DFT results

r2SCAN gives GdMnAu2 [Fm-3m] a unit cell volume (Z = 4) of 328.0 Å³ and a volume per atom of 20.50 Å³.
PET-MAD-S 1.6 (machine-learned potential) gives In5Sb4As [Imm2] a unit cell volume of 671.0 Å³, a number of formula units Z of 2 and a volume per atom of 33.55 Å³.